Crystal, Symmetry, System, Theory, Remark, Result, measured
tetragonal Hf-Mn-Pd compound Hf2MnPd9, P4/mmm, -, r²SCAN, -, shear modulus 78.1 GPa; Young's modulus 204 GPa; Poisson ratio 0.31; density 12.2 g/cm³; hydrostatic bulk modulus 179 GPa; universal anisotropy index 0.60, -
CdZn3Se4, I-42m, -, PET-OMat-S (machine-learned potential), -, volume 25.1 Å³ per atom, -
monoclinic O2 Te1 V1, C2/m, -, r²SCAN+U+rVV10, -, states at the Fermi level per eV per atom of its element (V 3d) 0.28; states at the Fermi level per eV per atom of its element (O 2p) 0.031; states at the Fermi level per eV per atom of its element (Te 5s) 0.028; states at the Fermi level per eV per atom of its element (Te 5p) 0.79, -
rhombohedral potassium beryllium vanadium fluoride (KBe2VF8), R-3, -, r²SCAN+U, -, net moment 0.17 μB per atom, -
Ba2SiSe2S2, P21/m, -, r²SCAN+rVV10 and r²SCAN, -, hole Frohlich coupling 3.51; hole polaron binding 83 meV; mean longitudinal polar phonon 22 meV, -
monoclinic tantalum vanadium silicide (TaVSi4), Cm, -, PBEsol, -, lowest optical phonon at the zone centre (negative if imaginary) 80.35 cm⁻¹, -
Cs4Mg3H10, Cmce, interstitial Mg, r²SCAN with HSE06 band edges, further charges may be stable, unpaired electrons (charge +2) 0.00; unpaired electrons (charge +1) 1; unpaired electrons (charge 0) 0.00, -
cubic palladium tin antimonide (Pd4SnSb12), Im-3, -, r²SCAN+rVV10, -, states at the Fermi level per eV per atom of its element (Pd 4d) 0.31; states at the Fermi level per eV per atom of its element (Sn 5s) 0.031; states at the Fermi level per eV per atom of its element (Sn 5p) 0.76; states at the Fermi level per eV per atom of its element (Sb 5s) 0.084; states at the Fermi level per eV per atom of its element (Sb 5p) 0.38, -
triclinic As1 S1 Si1, P-1, -, r²SCAN+rVV10, -, volume 23.2 Å³ per atom, -
Cs2Li2NpS4, C2/m, -, r²SCAN+rVV10, -, energy above hull 0.0 meV/atom; cohesive energy 4.15 eV/atom; density 4.62 g/cm³; formation energy with spin-orbit coupling -1.700 eV/atom, -
orthorhombic lithium cerium gallium sulfide (LiCe2GaS5), Cmc2_1, -, r²SCAN, -, effective density of valence states at 300 K 1.1e+21 per cm³; distance to the next valence band of its spin 0.00 eV; distance to the valence top of the other spin 1.16 eV, -
triclinic silver vanadium oxide (AgV2O6), P-1, -, r²SCAN, -, elastic constant (C24) 9.9 GPa; elastic constant (C25) -5.5 GPa; elastic constant (C26) 10.3 GPa; elastic constant (C34) 40.6 GPa; elastic constant (C35) -14.4 GPa; elastic constant (C36) 5.1 GPa, -
cubic calcium palladium oxide (CaPd3O4), Pm-3n, -, r²SCAN, -, density 7.35 g/cm³; energy above competing phases -103 meV/atom; cohesive energy 4.56 eV/atom, -
hexagonal titanium selenide (TiSe2), P6_3mc, at 4 GPa, GAM, doubtful: it includes the strain energy of another functional's geometry, enthalpy relative to the R-3m structure -18.85 meV/atom, -
V3Cr5, P4/mmm, "+2% biaxial strain in the (110) plane, other dimensions held", r²SCAN, -, mean distance to the nearest neighbour 2.477 Å; shortest distance from V to its first shell of neighbours 2.503 Å; longest distance from V to its first shell of neighbours 2.584 Å, -
trigonal C1 Se1 Ta2, P3m1, -, r²SCAN, -, energy of formation -0.79 eV per atom, -
Ni3Sn-type ZrNi3, -, -, r²SCAN, -, bulk modulus 188 GPa, -
rhombohedral indium fluoride (InF3), R-3c, -, r²SCAN, -, cohesive energy 4.04 eV per atom, cohesive energy = 4.31 eV per atom (heats of formation)
orthorhombic O6 Te1 Y2, P2_12_12_1, at 600 K, r²SCAN, -, frequency below which heat is carried (50%) 59 cm-1; frequency below which heat is carried (90%) 127 cm-1, -
rhombohedral Ba2 C6 Ca1 N6 O6, R-3, Si_{N}, r²SCAN with HSE06 band edges, -, zero phonon line (hole capture at charge -1) 3.35 eV; relaxation energy (hole capture at charge -1) 0.71 eV; mean phonon energy (hole capture at charge -1) 103 meV; classical barrier to nonradiative capture (hole capture at charge -1) 2.45 eV; emission peak if radiative (hole capture at charge -1) 2.64 eV; emission width at 300 K (hole capture at charge -1) 0.65 eV, -
cubic Co-Zn-Al compound Co2ZnAl, Fm-3m, -, r²SCAN, -, largest atomic moment 0.70 μB; magnetisation 0.00 T; size of the spin polarisation at Fermi level 0.00 %; lead of parallel spins over the best other order -17 meV per magnetic atom, -
rhombohedral lanthanum zirconium oxide (La6ZrO12), R-3, "Zr_{La}⁰, 38-atom cell, from the pure elements", HSE06, doubtful: it includes the strain energy of another functional's geometry, defect formation energy -3.03 eV, -
orthorhombic sodium nickel oxide (Na2NiO2), Cmc2_1, -, r²SCAN+U, -, spontaneous polarisation 6.0 μC/cm²; switching barrier upper bound 2.4 meV/atom; polar well depth upper bound 2.4 meV/atom; ideal switching field upper bound 8.8 MV/cm; non-polar reference's energy above the crystal 2.4 meV/atom, -
monoclinic potassium neptunium titanium oxide (KNpTiO5), C2/c, -, r²SCAN, -, electron density of states mass 3.6 m_e; effective density of conduction states at 300 K 1.7e+20 per cm³; distance to the next conduction band of its spin 0.13 eV; distance to the conduction bottom of the other spin 0.68 eV; hole mass 6.3 m_e; hole density of states mass 5.3 m_e, -